Computed values

Compound; Symmetry; Case; Method; Remark; Result
YPd2Bi; Fm-3m; holes; r2SCAN with spin–orbit coupling; The undoped crystal's own electrons and holes change the coefficient by 10 μV/K or more up to 10²¹ per cm³ at 300 K, up to 10²¹ at 600 K and up to 10²¹ at 900 K, and the second set's often at heavier doping and lower temperature too. Those values hang on the overlap, and on giving electrons and holes the same relaxation time. HSE06 gives these bands no gap; "thermopower S with 1e+18 carriers/cm³ at 600 K 5 uV/K; thermopower S with 1e+19 carriers/cm³ at 600 K 5 uV/K; thermopower S with 1e+20 carriers/cm³ at 600 K 6 uV/K; thermopower S with 1e+21 carriers/cm³ at 600 K 19 uV/K"
YMgSn intermetallic; Pnma; -; r²SCAN; -; "electric field gradient (EFG) Vzz at yttrium nuclei -1.83 ×10²¹ V/m²; Y quadrupolar asymmetry parameter ηQ 0.33; electric field gradient (EFG) Vzz at magnesium nuclei 0.32 ×10²¹ V/m²; Mg quadrupolar asymmetry parameter ηQ 0.96; Mg quadrupolar coupling constant CQ (absolute value) 1.53 MHz; frequency of the uppermost Mg NQR line 0.407 MHz"
FeVO₄ (iron vanadium oxide); I4₁md; -; a learned potential, harmonic, on a structure that the potential relaxed and DFT didn't; -; "minimum optical mode frequency at Γ from a machine-learning force field (MLFF, imaginary modes negative) -277 cm-1; highest zone-centre mode wavenumber from an ML force field neglecting LO/TO splitting 808 cm-1; lowest cell-doubling zone-boundary phonon frequency (MLIP, imaginary modes shown as negative) -250 cm-1; frequency of the most unstable phonon mode with a machine-learned interatomic potential (negative, or 0 if all modes are stable) -277 cm-1; MLIP maximum phonon frequency 831 cm-1"
HgRh2Se4; Fd-3m; interstitial Hg; r2SCAN with HSE06 band edges; -; "(+/0) CTL above the VBM 0.58 eV; (+/0) CTL below the CBM 0.37 eV"
Fr₃MoH₈ (francium molybdenum hydride); I4̄2m; -; r²SCAN; -; "distance to the convex hull 0.0 meV per atom; mass per unit volume 5.73 g cm⁻³; heat of formation with spin-orbit effects included -0.210 eV/atom"
La₂NiVO₆ (lanthanum nickel vanadium oxide); R3̄; 1.5 GPa; SevenNet-0 (machine-learned potential); -; volume 12.1 Å³/atom
CuAlSeS; I2₁2₁2₁; interstitial H (Hᵢ); r2SCAN with HSE06 band edges; -; "zero-phonon line for electron capture in charge state 0 1.50 eV; structural relaxation energy after a defect of charge 0 captures an electron 0.80 eV; emission peak energy for radiative electron capture in charge state 0 0.69 eV; PL band width W(300 K) for electron capture by the 0 state 0.53 eV"
Cd₃BeSe₄ (cadmium beryllium selenide); I4̄2m; (103) slab; r²SCAN; -; surface formation energy 0.54 J/m^2
Rb₂TcI₅Br; I4mm; -; r2SCAN+rVV10; -; "electron effective mass in the ab plane 1.9 mₑ; me* along c 1.0 mₑ"
Ba₂In₃Sn intermetallic; Cm; (001) slab, terminated by Ba over In; r²SCAN; -; workfunction 2.43 eV
Y₂RhCu₃Ge₄ (yttrium rhodium copper germanide); P4̄m2; -; r²SCAN; -; "average atomic basin volume of yttrium from Bader analysis 15.7 Å^3; average atomic basin volume of rhodium from Bader analysis 19.7 Å^3; average atomic basin volume of copper from Bader analysis 14.7 Å^3; average atomic basin volume of germanium from Bader analysis 18.6 Å^3"
Ca₂Mg₂Zn intermetallic; Cmc2₁; -; r²SCAN; -; "bare Drude plasma energy 3.48 eV; lowest of the three principal unscreened plasma energies 2.23 eV; lowest plasmon energy ħω_pl 10.38 eV; plasmonic FOM (−Re ε/Im ε) at 633 nm 1.4; total solar absorptance of an opaque surface 26 %; visible transmittance T_vis at a film thickness of 10 nm 37 %"